crystal; symmetry; functional; formation energy relative to the convex hull [meV/atom]; E_coh per atom [eV/atom]; density of states at the Fermi level [per eV per atom]; unenhanced Sommerfeld coefficient γ [mJ/(mol K²)]; density [g cm⁻³]; ΔH_f (incl. SOC) [eV/atom]
Cr1 Ga2 Ir2 Ni1 Ti2; P-4m2; r2SCAN; 30; 5.33; 0.51; 9.68; 11.01; -0.649